DFT results

Q: What does PBE+D3(BJ) give for rhombohedral MoS2?
A: The unit cell volume (hexagonal axes) is 154.5 Å³, the number of atoms in the cell is 9 and the volume per atom is 17.17 Å³.

Task: estimate the r²SCAN result for Ti2S3 (space group No. 194).
Answer: volume of the conventional unit cell (10 atoms) 184.9 Å³

Task: estimate the r²SCAN result for half-Heusler NbRuSb (space group F-43m).
Answer: unit cell volume (Z = 4) 234.0 Å³

Task: estimate the r²SCAN result for Rb2HfFBr5 (space group No. 107).
Answer: cell volume (18 atoms) 601.5 Å³

Task: estimate the LDA result for Cs3VO4 (space group I-42m).
Answer: unit cell volume (Z = 2) 381.7 Å³

Task: estimate the WC result for PbSnZnSe3 (space group No. 107).
Answer: unit-cell volume 304.8 Å³ and number of atoms in the cell 12

Task: estimate the SCAN result for GaAlN2 (space group P3m1).
Answer: volume of the conventional unit cell 43.52 Å³ and number of atoms in the cell 4

Q: What does r²SCAN give for Zr2GeO2 (space group No. 63)?
A: The unit cell volume (Z = 32) is 2298 Å³.

Task: estimate the SevenNet-l3i5 (machine-learned potential) result for Co5Se8 (space group No. 216).
Answer: volume of the unit cell 964.0 Å³ and number of atoms in the cell 52

Task: estimate the PET-OMat-S (machine-learned potential) result for BeCd3STe3 (space group No. 160).
Answer: volume of the unit cell (hexagonal axes) 723.4 Å³, number of atoms in the cell 24 and volume per atom 30.14 Å³

Task: estimate the vdW-DF-cx result for ScSb3Se4Te2 (space group No. 6).
Answer: volume of the conventional unit cell 277.1 Å³ and number of formula units Z 1

Task: estimate the PBEsol result for CsGeSe3 (space group No. 2).
Answer: unit cell volume 325.6 Å³, number of formula units Z 2 and volume per atom 32.56 Å³

Task: estimate the PBE result for PbMn5SeTe5 (space group No. 156).
Answer: unit cell volume 397.4 Å³ and number of formula units Z 1

Q: What does SevenNet-0 (machine-learned potential) give for Cd4SeS3 (space group No. 65)?
A: The cell volume is 345.2 Å³, the number of atoms in the cell is 16 and the volume per atom is 21.57 Å³.

Q: What does LDA give for γ-Si3N4?
A: The cell volume is 457.9 Å³, the number of formula units Z is 8 and the volume per atom is 8.176 Å³.

Task: estimate the PET-OMat-S (machine-learned potential) result for TiMo3 (space group Fm-3m).
Answer: unit cell volume 251.2 Å³, number of atoms in the cell 16 and volume per atom 15.70 Å³

Q: What does BEEF-vdW give for SrAlZn2Si2 (space group No. 164)?
A: The unit cell volume is 117.6 Å³, the number of atoms in the cell is 6 and the volume per atom is 19.60 Å³.

Task: estimate the LDA result for N-phase NaNbO3.
Answer: cell volume (hexagonal axes, Z = 6) 346.6 Å³ and volume per atom 11.55 Å³

Task: estimate the AM05 result for Pt5AuP (space group No. 123).
Answer: conventional cell volume 106.6 Å³, number of formula units Z 1 and volume per atom 15.23 Å³

Q: What does r²SCAN give for TaAuZn2 (space group No. 99)?
A: The unit cell volume (4 atoms) is 62.36 Å³.

Task: estimate the r²SCAN result for TmMnO3 (space group No. 62).
Answer: unit cell volume (Z = 4) 218.2 Å³ and volume per atom 10.91 Å³

Task: estimate the r²SCAN+D3(BJ) result for C4H6O2S2 (space group No. 2).
Answer: unit cell volume (28 atoms) 292.7 Å³

Task: estimate the EAM (force field) result for Ni3AgAl6 (space group No. 164).
Answer: unit cell volume 334.2 Å³ and number of atoms in the cell 20

Task: estimate the r²SCAN result for Lu3AlC2F4 (space group Cm) (remark: doubtful: two programs disagree under PBEsol).
Answer: unit cell volume (20 atoms) 265.1 Å³